Simulation summary

| Crystal | Symmetry | Functional | Remark | Result | observed |
|---|---|---|---|---|---|
| disilicon tritelluride (Si2Te3) | P-31m | r²SCAN+D4 | - | crystal density 5.12 g/cm3; E_hull (compound itself excluded from the hull) 108 meV per atom; density of states at the Fermi level 0.41 per eV per atom | Si2Te3 (P-31c): density 4.39 g/cm³ |
| Ag3CdGa2Te6 | Pm | r2SCAN meta-GGA | - | crystal density 5.88 g/cm3; E_hull (compound itself excluded from the hull) 49 meV per atom; atomization energy per atom 2.70 eV atom⁻¹; density of states at the Fermi level 0.34 per eV per atom | - |
| half-Heusler TiNiGe | F-43m | r2SCAN meta-GGA | - | crystal density 6.71 g/cm3; E_hull (compound itself excluded from the hull) -140 meV per atom; atomization energy per atom 5.15 eV atom⁻¹ | TiNiGe (NiTiSi type, Pnma): density 7.11 g/cm³ (293 K, X-ray density, X-ray diffraction) |
| Y4N2BrCl5 | Cm | r2SCAN meta-GGA | - | crystal density 3.789 g/cm3; ⟨d_NN⟩ 2.518 angstrom; cell length a 15.85 angstrom; b-axis lattice constant 3.842 angstrom; lattice constant c 10.67 angstrom; angle between the a and c axes of the conventional cell 120.1 degrees | - |
| calcium ferrite-type CaAl2O4 | Pnma | r2SCAN meta-GGA | - | crystal density 3.99 g/cm3; E_hull (compound itself excluded from the hull) 32 meV per atom; atomization energy per atom 6.24 eV atom⁻¹ | CaAl2O4 (monoclinic, P21/c): density 2.98 g/cm³ (298 K) |
| Eu2MgGa3 | Cm | r2SCAN meta-GGA | - | crystal density 6.34 g/cm3; E_hull (compound itself excluded from the hull) 21 meV per atom; atomization energy per atom 2.94 eV atom⁻¹; density of states at the Fermi level 0.62 per eV per atom | - |
| amorphous Hf51Al36Zr13 oxide | - | r²SCAN+rVV10 | a learned potential made the glass | volumetric mass density 7.06 g/cm3 | - |
| a-Si0.13Sb0.51Te0.36 | - | r²SCAN+rVV10 | a learned potential made the glass | volumetric mass density 5.55 g/cm3 | - |
| Sn(OH)Br | R3m | r²SCAN+rVV10 | - | crystal density 4.52 g/cm3; E_hull (compound itself excluded from the hull) 148 meV per atom; atomization energy per atom 3.47 eV atom⁻¹ | - |
| CdZn3S2Se2 | R3m | r2SCAN meta-GGA | - | crystal density 4.897 g/cm3; ⟨d_NN⟩ 2.413 angstrom; cell length a 3.967 angstrom; lattice constant c 39.60 angstrom; average distance from the Cd site to its 4 nearest neighbors 2.567 angstrom | - |
| V2WMo | Fm-3m | r2SCAN meta-GGA | - | crystal density 11.04 g/cm3; E_hull (compound itself excluded from the hull) 10 meV per atom; atomization energy per atom 5.84 eV atom⁻¹; density of states at the Fermi level 0.72 per eV per atom | - |
| scandium(III) oxide (Sc2O3) | R-3m | r2SCAN meta-GGA | - | crystal density 3.49 g/cm3; atomization energy per atom 6.96 eV atom⁻¹ | Sc2O3 (Ia-3): cohesive energy 7.07 eV per atom (heats of formation); Sc2O3 (body-centred cubic, Ia-3): density 3.864 g/cm³ |
| K3NaRu2O8 | C2/c | r2SCAN meta-GGA | - | crystal density 3.39 g/cm3; E_hull (compound itself excluded from the hull) 21 meV per atom; atomization energy per atom 4.25 eV atom⁻¹ | - |
| perovskite YTiO3 | Pnma | r²SCAN+U | - | crystal density 5.28 g/cm3; E_hull (compound itself excluded from the hull) -42 meV per atom | - |
| Y2Pt4CuSb3 | P-4m2 | r2SCAN meta-GGA | - | crystal density 11.1 g/cm3 | - |
| ZrPbO4 | I-4m2 | r2SCAN meta-GGA | - | crystal density 6.553 g/cm3; ⟨d_NN⟩ 2.105 angstrom; cell length a 4.030 angstrom; lattice constant c 11.31 angstrom; average distance from the Pb site to its 6 nearest neighbors 2.172 angstrom | - |
| amorphous hafnium yttrium oxynitride (Y/(Hf+Y) = 0.48, N/(N+O) = 0.43) | - | r²SCAN+rVV10 | a learned potential made the glass | mass per unit volume 7.583 g/cm3; Young's modulus 133.063 GPa; average number of nearest neighbors per cation 5.805; bond length averaged over all bonds 2.228 angstrom; formation energy -2.878 eV atom⁻¹ | - |
| Cs4TlAs3 | Pmm2 | r2SCAN meta-GGA | - | crystal density 4.740 g/cm3; ⟨d_NN⟩ 3.218 angstrom; cell length a 4.421 angstrom; b-axis lattice constant 5.655 angstrom; lattice constant c 13.46 angstrom; average distance from the As site to its 2 nearest neighbors 2.619 angstrom | - |
| Cd2SnSiAs4 | I-4 | r²SCAN+rVV10 | - | crystal density 5.41 g/cm3; E_hull (compound itself excluded from the hull) 2 meV per atom; atomization energy per atom 3.08 eV atom⁻¹ | - |
| cadmium metastannate (CdSnO3) | Pnma | r2SCAN meta-GGA | - | crystal density 7.65 g/cm3; E_hull (compound itself excluded from the hull) 9 meV per atom; atomization energy per atom 4.21 eV atom⁻¹ | density 7.615 g/cm³ (perovskite type, X-ray cell volume) |
| a-Zn0.64Sn0.29Ga0.07O1.32 | - | r²SCAN+rVV10 | a learned potential made the glass | mass per unit volume 5.977 g/cm3; Young's modulus 103.514 GPa; average number of nearest neighbors per cation 4.784; bond length averaged over all bonds 2.010 angstrom; formation energy -1.670 eV atom⁻¹ | - |
| silver metagermanate (Ag2GeO3) | P42/n | r²SCAN+rVV10 | - | crystal density 6.53 g/cm3; E_hull (compound itself excluded from the hull) 81 meV per atom; atomization energy per atom 4.11 eV atom⁻¹ | - |
| a-Ge0.32Te0.6Se0.08 | - | r²SCAN+rVV10 | a learned potential made the glass | volumetric mass density 5.31 g/cm3 | - |
| Sr2MgMoN4 | Pmmn | r2SCAN meta-GGA | elastically unstable | crystal density 4.52 g/cm3 | - |